CuFe2Rh3S8 [R3m], at 300 K; DFT-r2SCAN; median phonon mean free path for heat conduction 130 nm; median speed of heat-carrying phonons 2.9 km s⁻¹; median phonon lifetime (heat-carrying modes) 33 ps
RbPdH₂ [Cmcm, no. 63]; DFT-r2SCAN; T_vis of a 10 nm film 87 %; width of the photon-energy range with hyperbolic dispersion 1.46 eV; absorptive part ε_2 of the interband dielectric function averaged from 800 to 2500 nm 0.04
rock-salt LaS [Fm-3m]; rVV10; rigidity modulus μ of the isotropic aggregate 39.0 GPa; polycrystalline elastic modulus E 101 GPa; effective isotropic Poisson ratio 0.292; C11 193 GPa; C12 24.7 GPa; C13 24.7 GPa
KVS₂ [C2/c, no. 15]; r2SCAN+rVV10; volume per atom 25.4 Å³ per atom
HfTi₂Pd₄Sb₄ [I4̄2m, no. 121]; DFT-r2SCAN; elastic constant C11 157 GPa; elastic constant C12 97.9 GPa; elastic constant C13 95.9 GPa; elastic constant C33 152 GPa; elastic constant C44 50.2 GPa; elastic constant C66 57.0 GPa
K₂Cd₃O₄ [C2/c, no. 15]; r2SCAN shifted to the HSE06 gap; static index of refraction (electronic only) 1.97; clamped-ion dielectric permittivity ε(∞) 3.90; n(589 nm) 2.22; Δn(λ → ∞) 0.026; birefringence value (Δn) at λ = 589 nm 0.161; direct absorption edge (α = 1 μm⁻¹) 2.14 eV
Ge2As2Se5 [P-3m1]; r2SCAN+SOC (remark: The undoped crystal's own electrons and holes change the coefficient by 10 μV/K or more up to 10¹⁹ per cm³ at 600 K and up to 10¹⁹ at 900 K, and the second set's often at heavier doping and lower temperature too. Those values hang on the gap, and on giving electrons and holes the same relaxation time. r2SCAN usually makes a gap too narrow. HSE06 gives these bands a gap of 0.70 eV); intrinsic electrical conductivity divided by the relaxation time at 300 K 0.00029 ×10¹⁸ per Ω m s; intrinsic electrical conductivity divided by the relaxation time at 600 K 0.12 ×10¹⁸ per Ω m s; intrinsic electrical conductivity divided by the relaxation time at 900 K 1.1 ×10¹⁸ per Ω m s
Cd₃Se₂Te [P3m1, no. 156]; r2SCAN+SOC; volume per atom 30.9 Å³ per atom
Li₁₆FeTi₆NbSi₈O₃₉(O₂) [Pm, no. 6]; DFT-r2SCAN; net magnetic moment μ 0.00 μB per atom
NaCeZrS₄ [Imma, no. 74]; r2SCAN+rVV10; site-projected magnetic moment of Ce 0.95 μB
P-6m2 TaN(10-10) on P63/mmc MoTe2(0001); r2SCAN+rVV10; minimum interfacial distance 3.35 Å; interfacial dipole shift 0.50 eV
ZnAl₂O₄ spinel; DFT-r2SCAN; mean CLTE (1000 K) 8.4 10⁻⁶/K; mean CLTE (1300 K) 8.5 10⁻⁶/K
Ga₃Al₅N₇As [Cm, no. 8], substitutional Zn on the Ga site (site 1 of 3), on 1 of 6 sublattice sites; DFT-HSE06 (remark: doubtful: the cell isn't fully relaxed); energy of substitution 0.10 eV
Hf₂Ti₃Ir [P6₃/mmc, no. 194]; DFT-r2SCAN; Ti quadrupolar coupling magnitude 2.37 MHz; highest ν_NQR(Ti) 0.503 MHz
Mg₂Sc₂MoWO₈ [C2/m, no. 12], [010] axis strained uniaxially by +1.5%; DFT-r2SCAN (remark: not the ground state); calculated smallest direct gap 0.860 eV
FePt₃Ga [C2/c, no. 15]; DFT-PBEsol; net magnetic moment μ 0.71 μB per atom
SiSeS [Ima2, no. 46]; r2SCAN+rVV10; elastic constant C44 10.1 GPa; elastic constant C55 0.5 GPa; elastic constant C66 5.2 GPa
tetradymite-type Bi₂SeTe₂; r2SCAN+rVV10; volumetric mass density 7.579 g/cm³; ⟨d_NN⟩ 3.053 Å; a-axis length 4.304 Å; lattice constant c 30.82 Å; mean distance between the bismuth site and the 6 closest atoms 3.069 Å; vs experiment: density = 8.08 g/cm³ (kawazulite, calculated from X-ray cell), a = 4.28, c = 29.86 Å (tetradymite type, hexagonal axes)
CsAgTe [C2/m, no. 12]; r2SCAN+rVV10; ΔE_f -0.76 eV/atom
Na₂LiSbSe₄ [I4̄, no. 82], at the lattice parameters of Na₂LiPSe₄; TASK; harmonic mean of the directional hole effective masses 1.006 mₑ; median photon energy hν for optical transitions 6.244 eV
Ca₂Au₂AsP [P6̄m2, no. 187]; DFT-r2SCAN; ⟨V_Bader⟩(Ca) 13.6 Å3; ⟨V_Bader⟩(Au) 26.3 Å3; ⟨V_Bader⟩(As) 25.3 Å3; ⟨V_Bader⟩(P) 24.5 Å3
BaSrIr₂Ge₆ [Amm2, no. 38]; DFT-HSE06; calculated bandgap energy 0.00 eV
NbP [I4₁md, no. 109], valence-band holes; r2SCAN+SOC (remark: The undoped crystal's own electrons and holes change the coefficient by 10 μV/K or more up to 10²⁰ per cm³ at 300 K, up to 10²⁰ at 600 K and up to 10²¹ at 900 K, and the second set's often at heavier doping and lower temperature too. Those values, of which some even have their sign reversed, hang on the overlap, and on giving electrons and holes the same relaxation time. r2SCAN can close a real gap. HSE06 gives these bands no gap); absolute Seebeck coefficient S(T = 300 K) at doping level N = 1e+18 cm⁻³ -25 uV/K; absolute Seebeck coefficient S(T = 300 K) at doping level N = 1e+19 cm⁻³ -21 uV/K; absolute Seebeck coefficient S(T = 300 K) at doping level N = 1e+20 cm⁻³ 34 uV/K; absolute Seebeck coefficient S(T = 300 K) at doping level N = 1e+21 cm⁻³ 33 uV/K
YPdPtSi₂ [P4/nmm, no. 129]; DFT-r2SCAN; small-sphere absorption in water over the 400–700 nm range 22 μm²/μm³; small-sphere absorption in water over the 700–1350 nm range 7.1 μm²/μm³
cubic PbTiO₃ (100) on top of SrWO₄ (001); r2SCAN+rVV10; ideal work of separation 1.19 J m-2; minimum interfacial distance 2.21 Å; interfacial dipole shift 0.901 eV
HfZrNi2Sn2 [Pm]; r2SCAN shifted to the HSE06 gap; RI at 589 nm (along b) 4.24; n (λ = 589 nm, E at 51° to a) 4.26; principal index of refraction at λ = 589 nm with vibration direction 32° from c 4.27
ZnCoPdO₄ [Imma, no. 74]; r2SCAN+U shifted to the HSE06 gap; calculated onset energy in excess of the band gap E_g 0.14 eV; direct absorption edge (α = 10 μm⁻¹) 1.82 eV; direct contribution to the absorption coefficient at 589 nm 11 per μm; ideal solar conversion efficiency of a 0.5 micron thick PV cell without phonon-assisted absorption 29.5 %
Zr₂NbSn [P4/mmm, no. 123]; DFT-r2SCAN; real permittivity ε′ at 633 nm 6.5; ε″(633 nm) 22
BaSrB₂S₅ [P1, no. 1]; DFT-r2SCAN; minimum optical phonon frequency ω_min at the Γ point (imaginary modes negative) 58.13 cm-1; mean electronic dielectric constant ε_∞ 3.867; static refractive index n(0) averaged over directions 1.966
Mg₂NiN₂ [C2/m, no. 12], -1.5% (001) biaxial strain; DFT-PBEsol; DOS within ~0.2 eV of E_F 0.230 states/eV per atom; E_strained − E_unstrained 4.283 meV atom⁻¹; average in-plane stress (σ_xx + σ_yy)/2 (tensile > 0) -3.955 GPa
Fr₂AuI₇ [I4/mmm, no. 139]; r2SCAN+rVV10; formation energy relative to the convex hull 18 meV atom⁻¹; volumetric mass density 5.51 g/cm³; ΔH_f (incl. SOC) -0.749 eV/atom
Mg₂TiPt₉ [P4/mmm, no. 123]; DFT-r2SCAN; DOS at the Fermi level 0.76 per eV per atom